Computed values

compound	symmetry	case	method	remark	theoretical band gap [eV]	expt.
W2SiGe	Cmmm	-	r²SCAN	-	0.00	-
C3H6N8O3	P21/c	-	HSE06	-	3.73	-
Y2Pd2Ga3	C2/m	-	r²SCAN	-	0.00	-
orthorhombic cobalt monoboride (CoB)	Pnma	(010) in-plane biaxial strain of -1.5%	TM	-	0.00	unstrained CoB (Pnma): band gap 0 eV (a metal, no gap)
tetragonal BiIn3Te4	I4/mmm	-	HSE06	-	0.00	-
Rb2NaLaF6	I4/m	-	HISS	-	9.46	-
hexagonal Ba3YIr2O9	P6_3/mmc	-	r²SCAN	-	0.00	-
Li2MgH4	Pbam	-	HSE06	-	4.57	-
trigonal GaB2P3	P3m1	(0001) in-plane biaxial strain of +0.8%	TM	doubtful: the gap is so narrow that the bands may be crossed or inverted	0.06	-
orthorhombic Hf2V2C3N	Pmmm	keeping the Hf2Ta2C3N lattice	r2SCAN+SOC	-	0.00	-
B6O	Cmcm	-	HSE06	-	2.77	-
BaSr4O5	C2/m	-	HSE06	-	4.40	-
trigonal NiTa4S8	P-3m1	-	HSE06	-	0.00	-
orthorhombic RbMgAuSe2	Cmme	-	HSE06	-	2.92	-
orthorhombic Cs2HfO3	Cmce	-	EV93	-	4.09	-
rhombohedral TlScO3	R-3	-	HSE06	-	3.15	-